Ag2NiSn (Pm)
functional: MACE-MPA-0 (machine-learned potential)
unit cell volume: 138.6 Å³
number of atoms in the cell: 8